Calculated properties

Ca5Co2Sc2O12 [C2, #5] by r²SCAN+U shifted to the HSE06 gap -> RI at 589 nm (28° from the c axis) 2.12, nb(589 nm) 2.19, n (λ = 589 nm, E at 33° to a) 2.33
SrNiRh2Ga4 [R-3m, #166] by r2SCAN meta-GGA -> volume per atom 17.4 Å³/atom
α-quartz SiO2, As_Si-As_Si associate by r2SCAN meta-GGA (remark: the host may rearrange around As_Si–As_Si(0)) -> ε(0/2+) − Ev 1.92 eV
elpasolite-type K2LiFeF6, neutral Li_i defect, 30-atom cell by HSE06 hybrid DFT (remark: doubtful: the run may have ended in a false, metastable or unconverged electronic or spin state) -> calculated max. energy gap near EF 3.355 eV, calculated energy gap between occupied and unoccupied states 0.000 eV, max. atomic spin moment ms 4.241 Bohr magnetons
Mg2LaZn2Sn2, (11-20) slab, about 9 Å thick (on the ordered crystal's own axes), with Cd for the outermost Mg by DFT (PBEsol) -> calculated bandgap 0.00 eV
C2H8FN4O4P [Cc, #9], -1% uniaxial strain along [001] by HSE06+D3 -> longest F bond length in the first coordination shell 1.572 angstrom, average transverse strain 0.254 %
Cs2Rb2O [Pbam], (110) surface by r²SCAN+rVV10 -> workfunction 2.18 eV
AgZn2WO6 [C2/m] by r2SCAN meta-GGA -> elastic stiffness C11 243 GPa, elastic stiffness C12 126 GPa, elastic stiffness C13 104 GPa, elastic stiffness C22 267 GPa, elastic stiffness C23 82.5 GPa, elastic stiffness C33 155 GPa
ScZrSnN [P6_3mc, #186] by MACE-MPA-0 (machine-learned potential) -> volume per atom 17.2 Å³/atom
BaSn(SO4)2 [P-3, #147] by r2SCAN meta-GGA -> shear modulus of elasticity 18.9 GPa, Young's modulus of elasticity 45.9 GPa, lateral contraction ratio ν 0.21, crystallographic density Dx 3.92 g/cm3, bulk modulus of elasticity 24.3 GPa, universal elastic anisotropy index 1.3
AlP0.1875As0.8125–Ge heterointerface, strained to GaAs (110) by HSE06+SOC (remark: this method failed a lab check: barrier for electrons) -> conduction band lineup (Ge measured from AlP0.1875As0.8125) 0.063 eV
VZn2In [P4/mmm] by r2SCAN meta-GGA -> net magnetic moment μ 0.00 μB per atom
Ca4TaNbAs6 [C2, #5] by DFT (PBEsol) -> calculated bandgap 0.00 eV
BaPdScSe3 [Pnma, #62] by r²SCAN+rVV10 -> plasma frequency ωp 1.51 eV, vF,rms 2.80 ×10⁵ m/s, product of resistivity and mean free path 63.0 ×10⁻¹⁶ Ω m², smallest intraband plasma frequency 0.36 eV, maximum plasma frequency 2.54 eV, ρλ along the most favorable axis 22.7 ×10⁻¹⁶ Ω m²
rhombohedral B4C by BLYP -> effective isotropic shear modulus μ 185 GPa, Young's modulus (isotropic average) 431 GPa, ν (polycrystalline) 0.166, C11 490 GPa, C12 90.1 GPa, C13 63.4 GPa; vs experiment: shear modulus 200 GPa (ceramic, average over several tests, plate impact tests), Young's modulus 450 GPa (technical ceramic), Poisson's ratio 0.18
Ni5Ge3(001) [C2]/AlP(110) [F-43m] contact by r²SCAN+rVV10 with HSE06 band edges (remark: this method failed a lab check: a barrier's change between two metals on one substrate) -> Ec − EF at the interface 0.822 eV, EF − Ev at the interface 1.44 eV
La4InSbSe2 [P2/m, #10] by HSE06 hybrid DFT -> calculated bandgap 0.00 eV
CaSn5Se6 [C2/m], holes by r²SCAN+SOC (remark: The undoped crystal's own electrons and holes change the coefficient by 10 μV/K or more up to 10¹⁹ per cm³ at 600 K and up to 10¹⁹ at 900 K, and the second set's often at heavier doping and lower temperature too. Those values hang on the gap, and on giving electrons and holes the same relaxation time. r2SCAN usually makes a gap too narrow. HSE06 gives these bands a gap of 0.35 eV) -> peak τ-scaled power factor σS²/τ at 300 K under the constraint abs(S) ≥ 100 μV K⁻¹ 8.9 ×10¹⁰ W/(m K² s)
Y(NO3)3 [P2_1/c, #14], (100) facet, O termination above O and N, from the bulk band edges by r²SCAN+rVV10 -> surface IP 8.61 eV
Ni5SnP [P4/mmm, #123] by r2SCAN meta-GGA -> occupation n_3p per P atom 3.9, phosphorus 3p band centre (filled states only, Fermi level at zero) -5.89 eV
LiTlSr2Br6 [R3, #146] by r²SCAN+SOC -> SOC-induced valence-band spin splitting 31 meV, SOC-induced conduction-band spin splitting 15 meV, k-linear conduction-band spin-splitting coefficient 0.22 eV Å
La8RhIrPt2 [P2/m, #10] by r2SCAN meta-GGA -> electric field gradient Vzz at Rh 11.0 ×10²¹ V/m², EFG asymmetry (Rh) 0.78
Co2Pt2GeSi [P4mm, #99] by r2SCAN meta-GGA -> unscreened plasma energy of the conduction electrons 3.36 eV, smallest principal Drude plasma energy ħω_p 2.96 eV, position of the lowest plasmon resonance 20.22 eV, opaque-surface solar absorptance α_sol 47 %, visible light transmittance of a 10 nm film 22 %, spectral width of the indefinite-permittivity range 0.00 eV
Ni3As [I-4, #82] by DFT (PBEsol) -> shear modulus of elasticity 45 GPa, Young's modulus of elasticity 126 GPa
KLiFe2Si4O12 [C2/m, #12] by r²SCAN+U -> calculated bandgap 2.53 eV
Ag2CdSnTe4 [I-42m], interstitial Zn by r²SCAN, against HSE06's band edges -> deepest defect level measured from the nearest band edge 0.04 eV
BaHf2F10 [C2/c, #15] by r2SCAN meta-GGA -> formation energy -4.13 eV atom⁻¹
Rb2CaMgSb2 [Ima2, #46] by DFT (PBEsol) -> ΔE relative to the P-4m2 configuration 6.774 meV per atom
Ba2MnV2O8(OH) [P2_1/m, #11], (10-1) facet, 2 O (out of BaO2) termination above Ba (out of BaO2) and 2 V, from the bulk band edges by r²SCAN+U -> E_vac − E_CBM 4.22 eV
La6Ge3S14 [P3, #143] by r2SCAN meta-GGA -> average atomic basin volume of lanthanum from Bader analysis 20.9 Å³, average atomic basin volume of germanium from Bader analysis 13.5 Å³, average atomic basin volume of sulfur from Bader analysis 27.6 Å³
Ti2Rh [I4/mmm, #139], Sb_Ti defect, 25% Sb by vdW-DF3-opt1 -> average DOS within approximately ±0.4 eV of the Fermi level 0.771 states/eV per atom
CaLa2N [R3m, #160] by r²SCAN+rVV10 -> 450 nm reflectance 32 %, 550 nm reflectance 41 %, 633 nm reflectance 50 %, 650 nm reflectance 51 %